Compound & Space group & Method & Phonon entropy at 50 K [J/(mol K)] & Phonon entropy at 100 K [J/(mol K)] & Phonon entropy at 200 K [J/(mol K)] & Phonon entropy at 298 K [J/(mol K)] & Phonon entropy at 600 K [J/(mol K)] & Phonon entropy at 1000 K [J/(mol K)] & lab value \\
\hline
Ni2TaGa & Fm-3m & r²SCAN & 16.0 & 51.6 & 108.0 & 144.8 & 213.2 & 263.6 & - \\
CsYHgSe3 & Cmcm, orthorhombic & r2SCAN+rVV10 & 55.2 & 124.2 & 215.4 & 273.0 & 376.2 & 452.4 & - \\
Ti2Ga3 & P4/m, tetragonal & r²SCAN & 9.0 & 42.0 & 104.5 & 149.0 & 233.0 & 296.0 & - \\
Nd2Co(SO4)2(TeO3)2 & P-1, triclinic & r2SCAN+U & 42 & 132 & 300 & 435 & 731 & 979 & - \\
Cu(NH3)2Br & C2/c, monoclinic & r2SCAN+rVV10 & 31 & 71 & 131 & 175 & 272 & 361 & - \\
MgF2 & I41/amd, tetragonal & r²SCAN & 2.4 & 12.0 & 36.3 & 58.2 & 104.7 & 141.3 & MgF2 (rutile, P42/mnm): standard entropy = 57.2 J/(mol K) (298 K) \\
MgZn2TeO6 & C2/c, monoclinic & r²SCAN & 14 & 49 & 125 & 192 & 339 & 460 & - \\
SrV4O9 & P4/n, tetragonal & r2SCAN+U & 17 & 62 & 167 & 259 & 461 & 629 & - \\